At the r2SCAN+rVV10 level, Sr3Sn5S12 (strontium tin sulfide) (Ia-3d, cubic) shows a formation energy per atom of -1.08 eV atom⁻¹.

According to r2SCAN, Sn2Be2P3Sb (C2, monoclinic) has a formation energy per atom of -0.19 eV atom⁻¹.

At the PBEsol level, TiNbN2 (Pmma) shows a formation energy per atom of -1.57 eV atom⁻¹.

At the r2SCAN+rVV10 level, SnHgSe2 (Pmmn) shows a formation energy per atom of -0.20 eV atom⁻¹.

At the r2SCAN level, Cs8Ga11 (R-3c) shows a formation energy per atom of -0.22 eV atom⁻¹.

According to PBEsol, Zr6PtSe2 (zirconium platinum selenide) (P-62m, hexagonal) has a formation energy per atom of -0.90 eV atom⁻¹.

According to r2SCAN+U, Co3Mn5O16 (cobalt manganese oxide) (Cm, monoclinic) has a formation energy per atom of -1.43 eV atom⁻¹.

According to HSE06, LaCo2As2 (lanthanum cobalt arsenide) (I4/mmm, tetragonal) (remark: doubtful) has a formation energy per atom of -0.78 eV atom⁻¹.